Calculated properties

Q: What does LDA give for Sc6Mg2Zn [I4/mmm]?
A: The bulk modulus is 59 GPa.

Task: estimate the r²SCAN+rVV10 result for La8As4PS3 [R-3m].
Answer: bulk modulus 78 GPa

Q: What does r²SCAN+rVV10 give for LaMgBi2 [P4/nmm]?
A: The bulk modulus is 50 GPa.

Q: What does r²SCAN give for Ba6Mg11F34 [P-1]?
A: The bulk modulus is 67 GPa.

Q: What does r²SCAN give for Sr2Ag3Sn2 [C2/m]?
A: The bulk modulus is 44 GPa.

Task: estimate the PET-OMAD-S (machine-learned potential) result for PdB [P-3m1].
Answer: bulk modulus 179 GPa

Q: What does r²SCAN give for Mg4Ta2Ni3Pd3 [P4/mmm] (on the lattice of Mg4Ta2Pd3Pt3)?
A: The bulk modulus is 85 GPa.

Task: estimate the r²SCAN result for NbVPd2 [P4/mmm].
Answer: bulk modulus 178 GPa

Q: What does r²SCAN give for Chevrel phase ErMo6S8?
A: The bulk modulus is 98 GPa.

Q: What does PET-OMat-S (machine-learned potential) give for WHfO4 [P213]?
A: The bulk modulus is 5 GPa.

Q: What does r²SCAN+U give for Ni2MnGeO6 [R3]?
A: The bulk modulus is 219 GPa.

Task: estimate the r²SCAN result for Ti3Cu4 [I4/mmm].
Answer: bulk modulus 149 GPa

Task: estimate the r²SCAN result for ordered ScIn0.8Ga0.2 [P4/mmm].
Answer: bulk modulus 74 GPa

Task: estimate the MACE-MPA-0 (machine-learned potential) result for Y3Sc5O4 [C2].
Answer: bulk modulus 103 GPa

Q: What does r²SCAN give for Fe2Co3Ga [P-3m1]?
A: The bulk modulus is 208 GPa.

Task: estimate the r²SCAN+rVV10 result for La2Sn5 [Cmmm].
Answer: bulk modulus 58 GPa